{"formula": "Cu2Si3O7", "sg": "P21/m", "xc": "r²SCAN+U+rVV10", "shear modulus [GPa]": 26, "Young's modulus of elasticity [GPa]": 61}
{"formula": "YMg3In2", "sg": "No. 12", "xc": "r2SCAN", "shear modulus [GPa]": 29.3, "Young's modulus of elasticity [GPa]": 73.5, "Poisson's ratio": 0.25, "ρ_calc [g/cc]": 4.51, "bulk modulus (K) [GPa]": 48.8, "elastic anisotropy (universal index)": 0.31}
{"formula": "PdPt5Ag2", "sg": "I4/mmm", "xc": "r2SCAN", "shear modulus [GPa]": 56.0, "Young's modulus of elasticity [GPa]": 154, "Poisson's ratio": 0.37, "ρ_calc [g/cc]": 17.2, "bulk modulus (K) [GPa]": 200, "elastic anisotropy (universal index)": 0.95}
{"formula": "rock-salt LiCl", "sg": "No. 225", "experiment": "shear modulus = 19.3 GPa, Young's modulus = 47.97 GPa (NaCl structure, polycrystal, 298 K, Voigt-Reuss-Hill average of single-crystal constants, from single-crystal elastic constants)", "xc": "r²SCAN+rVV10", "shear modulus [GPa]": 26, "Young's modulus of elasticity [GPa]": 62}